DFT results

1. Co2VGe (Fm-3m, cubic): r²SCAN largest atomic moment 1.20 μB, magnetisation 0.75 T, size of the spin polarisation at Fermi level 100 %, lead of parallel spins over the best other order 94 meV per magnetic atom
2. In2Ti2O7 (C2/m, monoclinic), Cl incorporated on the O sublattice, 8j site at (0.23, 0.17, 0.21): HSE (remark: further charges may be stable) transition level above valence band (+1/0) 4.00 eV, transition level below conduction band (+1/0) 0.86 eV
3. Tl2Zn(H2P2O7)2·2H2O (P-1): r²SCAN gap slope with pressure -6.4 meV/GPa, calculated gap slope with log volume 0.14 eV, calculated least direct gap slope with log volume -0.15 eV, hydrostatic bulk modulus 22.4 GPa
4. La3NiInS7 (P6_3, hexagonal): HSE calculated band gap 2.96 eV
5. MgSixGe1−xP2 (x = 0.25) (I-42d, tetragonal), chemically disordered alloy: r²SCAN formation energy -0.43 eV per atom
6. Zn5SeS4 (I-4, tetragonal): HSE formation energy -0.95 eV per atom
7. K3MnCl7 (P4/mbm): r2SCAN+U+rVV10 field gradient Vzz (Mn) -1.51 ×10²¹ V/m², field gradient's asymmetry (Mn) 0.29, quadrupole coupling size (Mn) 12.0 MHz, highest NQR line (Mn) 3.55 MHz
8. Ba2V(BO3)2 (C2/m): r2SCAN+U calculated least direct gap 2.99 eV
9. R-3 CrGeTe3(0001) on P-3m1 CaMg2Sb2(0001): r2SCAN+rVV10 work of separation 0.40 J/m², shortest distance across 2.95 Å, interface dipole 0.84 eV
10. Sc2MgRh2 (P4/mbm): r²SCAN formation energy -0.77 eV per atom
11. Hf2Ge (I4/mcm): r²SCAN density of states within about 0.2 eV of the Fermi level 0.325 states/eV per atom
12. BaNb2O6 (C2/m, monoclinic), calculated at 600 K: r²SCAN frequency below which heat is carried (50%) 75 cm-1, frequency below which heat is carried (90%) 584 cm-1
13. Sr2ScO3 (Immm, orthorhombic): r²SCAN bulk modulus 114 GPa
14. C10H18N2O7 (Pc, monoclinic), (0 1 0) surface plane, outermost layer half a plane of H, subsurface HO (out of CHO), H (out of CH), CH, CH (out of CH2), C (out of CH3), H, O, C (out of CON), ON (out of CON), 3 H (out of CH3), H (out of CH2), C (out of CH), C (out of CHO), H, half a plane of H and H: r2SCAN+rVV10 filled surface states above valence top 0.45 eV, tensile surface stress averaged over directions 0.1 N/m
15. GaTiV3Se8 (R3m, rhombohedral): r²SCAN formation energy -1.04 eV per atom
16. Y3Rh8Cu (R3m): r²SCAN mean Bader charge (Y) 1.72 e, mean Bader charge (Rh) -0.66 e, mean Bader charge (Cu) 0.09 e